DFT results

According to r2SCAN+rVV10, NaAcS2 (I41/amd, no. 141) has a total magnetization of 0.00 μB per formula unit.
According to r2SCAN+rVV10, Li2CeSe3 (Cmmm, no. 65) has a total magnetization of 0.00 μB per formula unit.
According to r2SCAN meta-GGA, Y9C (R-3m, no. 166) has a total magnetization of 0.00 μB per formula unit.
At the r2SCAN+rVV10 level, Fe2Ni9Si (P4/mmm) (remark: another spin order may be lower) shows a total magnetization of 11.35 μB per formula unit.